Calculations on tetragonal YCo2P2 (space group I4/mmm) (-0.8% biaxial strain in the (100) plane) with PBEsol+DMFT yield a calculated band gap of 0.00 eV. Calculations on hexagonal SrNi6Si4 (space group P-6m2) with r2SCAN meta-GGA yield a shear modulus of 70.8 GPa, a Young's modulus of 186 GPa, a Poisson ratio of 0.31, a density of 6.46 g/cm³, a hydrostatic bulk modulus of 163 GPa and a universal anisotropy index of 0.04. Calculations on an isolated sheet of trigonal SnB2O3F2 (space group P31m) (1 layer) with r2SCAN+rVV10 yield a calculated smallest direct gap of 4.519 eV. With r2SCAN meta-GGA, we obtain for orthorhombic ZrBeHg (space group Cmcm) a unscreened plasma energy of free electrons of 3.41 eV, a least unscreened plasma energy over polarisations of 2.08 eV, a lowest plasmon of 7.09 eV, a sunlight absorbed by an opaque piece of 39 %, a daylight through a 10 nm film of 10 % and a width of hyperbolic range of 0.00 eV.